| formula | symmetry | system | method | remark | result |
|---|---|---|---|---|---|
| AsGa | - | zirconium hopping between interstitial positions, q = +1, unpaired electrons: 3 | r2SCAN meta-GGA | If the spin changes on the way, to 1 unpaired electrons, the barrier in r2SCAN could be as low as 1.26 eV | migration barrier (in all three dimensions) 2.08 eV |
| Am2CuO14S2Te2 | P-1 | - | r²SCAN+U | - | energy above hull 0.0 meV/atom; density 6.14 g/cm³; formation energy with spin-orbit coupling -1.930 eV/atom |